{"compound": "Hf₂CrSi₂", "space_group": "No. 127", "method": "DFT-LDA", "cell volume (10 atoms) [Å³]": 152.7}
{"compound": "Mn₂(OH)₃Br", "space_group": "No. 166", "method": "GGA-PBE", "cell volume (hexagonal axes, Z = 6) [Å³]": 702.5, "volume per atom [Å³]": 13.01}
{"compound": "Cu2ZnGeS2Te2", "space_group": "C2", "method": "PBEsol+D3(BJ)", "unit cell volume [Å³]": 345.1, "number of formula units Z": 2}
{"compound": "Al₂B₃N₄As", "space_group": "No. 44", "method": "r²SCAN", "conventional cell volume [Å³]": 182.0, "number of formula units Z": 2}
{"compound": "Nb₆MnRu", "space_group": "No. 139", "method": "r²SCAN", "unit cell volume (16 atoms) [Å³]": 269.1}
{"compound": "kiddcreekite (Cu₆SnWS₈)", "method": "GGA-PBEsol", "unit-cell volume [Å³]": 1233, "number of formula units Z": 4, "volume per atom [Å³]": 19.26}
{"compound": "K₄YAc₃O₈", "space_group": "No. 166", "method": "r²SCAN", "unit-cell volume (hexagonal axes) [Å³]": 916.8, "number of atoms in the cell": 48}
{"compound": "Ag₂AlBTe₂Se₂", "space_group": "No. 5", "method": "PET-OMAD-S (machine-learned potential)", "volume of the unit cell [Å³]": 383.4, "number of atoms in the cell": 16, "volume per atom [Å³]": 23.96}
{"compound": "zincblende BP", "space_group": "No. 216", "method": "PET-OMat-S (machine-learned potential)", "unit-cell volume (8 atoms) [Å³]": 93.93}
{"compound": "cubic RbCaF₃", "method": "PET-OMat-S (machine-learned potential)", "unit cell volume (Z = 1) [Å³]": 92.12}
{"compound": "HgFe₂O₄", "space_group": "No. 227", "method": "r2SCAN+U", "unit cell volume [Å³]": 683.2, "number of atoms in the cell": 56}
{"compound": "Sr₃AsBr₃", "space_group": "No. 221", "method": "GGA-PBE", "unit cell volume [Å³]": 248.6, "number of formula units Z": 1, "volume per atom [Å³]": 35.52}
{"compound": "NbW₂MoSe₈", "space_group": "No. 187", "method": "GFN1-xTB (tight binding)", "unit cell volume (12 atoms) [Å³]": 225.2, "volume per atom [Å³]": 18.77}
{"compound": "Sc₃BiTe₂", "space_group": "No. 139", "method": "r²SCAN", "cell volume V [Å³]": 312.6, "number of formula units Z": 2}
{"compound": "YNi4B", "space_group": "P6/mmm", "method": "PET-OMAD-S (machine-learned potential)", "cell volume (Z = 2) [Å³]": 143.8}
{"compound": "Sr₂NiSi", "space_group": "No. 160", "method": "GGA-PBEsol", "volume of the unit cell (hexagonal axes) [Å³]": 352.9, "number of atoms in the cell": 12, "volume per atom [Å³]": 29.41}
{"compound": "MgO", "method": "rVV10", "unit cell volume (Z = 4) [Å³]": 76.88}
{"compound": "Cu2MgZnP4O14", "space_group": "C2", "method": "HSE", "unit cell volume [Å³]": 478.1, "number of formula units Z": 2}
{"compound": "BaCaTi2O6", "space_group": "P4/mmm", "method": "GGA-PBE", "conventional cell volume [Å³]": 124.3, "number of formula units Z": 1}
{"compound": "Cd₃HgS₄", "space_group": "No. 8", "method": "Stillinger-Weber (force field)", "unit cell volume [Å³]": 398.6, "number of formula units Z": 2, "volume per atom [Å³]": 24.91}
{"compound": "KAuS₅", "space_group": "No. 72", "method": "DFT-LDA", "remark": "doubtful: it relaxed to a cell whose proportions differ from the given one's by over 8%", "cell volume V (56 atoms) [Å³]": 1248}
{"compound": "Ba2Pd3Ga", "space_group": "Pmm2", "method": "HSE", "cell volume V [Å³]": 160.3, "number of formula units Z": 1}
{"compound": "SrHfNbVO₈", "space_group": "No. 8", "method": "CHGNet 0.3.0+D3(BJ) (machine-learned potential)", "unit cell volume [Å³]": 384.3, "number of formula units Z": 2}
{"compound": "C14 ScRu₂", "method": "r²SCAN", "unit cell volume (Z = 4) [Å³]": 193.6}
{"compound": "SrPbSO6", "space_group": "P312", "method": "HISS+SOC", "conventional cell volume (Z = 1) [Å³]": 117.6}
{"compound": "W₂AgRh", "space_group": "No. 25", "method": "HSE12", "unit cell volume (4 atoms) [Å³]": 60.54}
{"compound": "FrSr2F5", "space_group": "I4/mmm", "method": "HSE", "unit-cell volume [Å³]": 340.6, "number of formula units Z": 2}
{"compound": "PbGeSn₂S₃Se", "space_group": "No. 6", "method": "GGA-PBEsol", "conventional cell volume [Å³]": 194.2, "number of atoms in the cell": 8}
{"compound": "Mn₂CoGe", "space_group": "No. 123", "method": "BEEF-vdW", "volume of the unit cell (Z = 1) [Å³]": 48.94}
{"compound": "HfZrCl4", "space_group": "Pm", "method": "PET-OMat-S+D3(BJ) (machine-learned potential)", "volume of the conventional unit cell [Å³]": 124.7, "number of formula units Z": 1}
{"compound": "In₅Sb₂PS₃", "space_group": "No. 25", "method": "HSE", "unit cell volume (11 atoms) [Å³]": 345.5}
{"compound": "VNbO₄", "space_group": "No. 60", "method": "GGA-PBE", "unit cell volume [Å³]": 262.2, "number of formula units Z": 4}